r2SCAN+U predicts that monoclinic NaCrTi$_3$O$_8$ in Cm (element: Li) has an average binding energy of interstitial Li of 1.28 eV atom⁻¹, an average Li intercalation voltage of 1.28 V, a volumetric strain ΔV/V$_0$ due to filling with Li of 2.8 %, a number of Li atoms inserted per formula unit of 1 and an energy above competing phases after full Li insertion of 41 meV atom⁻¹.